DFT results

With r2SCAN meta-GGA, we obtain for ZnS2O7 (space group C2/c) a volume of the conventional unit cell (Z = 4) of 506.4 Å³ and a volume per atom of 12.66 Å³.
Calculations on SrLa2YRu (space group P4/mmm) with r2SCAN meta-GGA yield a cell volume (Z = 1) of 179.6 Å³.
Calculations on MoNbN2 (space group P-6m2) with DFT (PBEsol) yield a volume of the conventional unit cell (Z = 1) of 40.55 Å³.
Calculations on Eu2Pt2NiC6 (space group Cmmm) with PBE+U yield a unit cell volume of 265.8 Å³ and a number of atoms in the cell of 22.
Calculations on Ti4NiAg (space group Cmmm) with SevenNet-0 (machine-learned potential) yield a unit-cell volume (Z = 2) of 194.4 Å³.
Calculations on tetragonal thallium indium telluride with HSE06 hybrid DFT yield a volume of the conventional unit cell (16 atoms) of 544.2 Å³.
Calculations on zero-dimensional perovskite tetracesium lead hexabromide (space group R-3c) with PET-OMat-S (machine-learned potential) yield a unit-cell volume (hexagonal axes, 66 atoms) of 3019 Å³.
Calculations on BaIr2B2 (space group Fddd) with DFT (PBEsol) yield a volume of the conventional unit cell of 630.2 Å³, a number of formula units Z of 8 and a volume per atom of 15.76 Å³.
With DFT (PBEsol), we obtain for CsAlTe2 (space group Ama2) a unit cell volume of 707.9 Å³ and a number of atoms in the cell of 16.
Calculations on Ru6W4O27 (space group C2/m) with r²SCAN+U yield a cell volume of 1546 Å³, a number of atoms in the cell of 74 and a volume per atom of 20.89 Å³.
With r2SCAN meta-GGA, we obtain for Y8CuZn2 (space group C2/m) a unit cell volume (22 atoms) of 592.2 Å³.
With HSEsol, we obtain for VNbP2 (space group P-3m1) a cell volume (4 atoms) of 56.01 Å³ and a volume per atom of 14.00 Å³.
With DFT (PBEsol), we obtain for AuPd2Sn (space group I-4m2) a unit cell volume (8 atoms) of 131.9 Å³.
With r2SCAN meta-GGA, we obtain for TiSiTa2C4 (space group P2/m) a volume of the conventional unit cell (8 atoms) of 81.94 Å³ and a volume per atom of 10.24 Å³.
With PET-MAD-S 1.6 (machine-learned potential), we obtain for Ca2Cu3 (space group P-3m1) a volume of the conventional unit cell (Z = 1) of 119.6 Å³.
Calculations on SrPt2In4 (space group Pnma) with r2SCAN meta-GGA yield a cell volume V of 625.5 Å³, a number of atoms in the cell of 28 and a volume per atom of 22.34 Å³.
With r2SCAN meta-GGA, we obtain for SrCuSi (space group P2_1/c) a unit cell volume (12 atoms) of 270.7 Å³.
Calculations on Hf4SiC2 (space group Cmcm) with r2SCAN meta-GGA yield a unit cell volume of 431.8 Å³ and a number of formula units Z of 4.
Calculations on AgLiCdSiSe4 (space group I-4) with DFT (PBEsol) yield a unit cell volume (Z = 2) of 387.7 Å³ and a volume per atom of 24.23 Å³.
With r²SCAN+SOC, we obtain for Ba2SrAu (space group Amm2) a unit cell volume of 382.9 Å³ and a number of atoms in the cell of 8.
Calculations on Ag2SrO2 (space group I4_1/amd) with r2SCAN meta-GGA yield a cell volume V of 333.6 Å³ and a number of formula units Z of 4.
Calculations on Cs2O (space group Fm-3m) with PET-MAD-S 1.6+D3(BJ) (machine-learned potential) yield a unit cell volume (Z = 4) of 367.8 Å³ and a volume per atom of 30.65 Å³.
Calculations on BaMg2Si2 (space group I4/mmm) with r2SCAN meta-GGA yield a cell volume of 238.7 Å³ and a number of atoms in the cell of 10.
Calculations on ZrSPo (space group Pnma) with r²SCAN+D3(BJ) yield a conventional cell volume of 340.2 Å³ and a number of formula units Z of 4.